Simulation summary

K3ClF6 (P21/c, monoclinic) was studied in DFT (r2SCAN), where its formation energy relative to the convex hull equals 39 meV/atom, its cohesive energy equals 2.97 eV atom⁻¹ and its ρ_calc equals 2.38 g/cm3.
Within r2SCAN+rVV10, LiPaAt6 (C2) is found to have a formation energy relative to the convex hull of 0.0 meV/atom, a ρ_calc of 7.20 g/cm3 and a heat of formation with spin-orbit effects included of -0.787 eV atom⁻¹.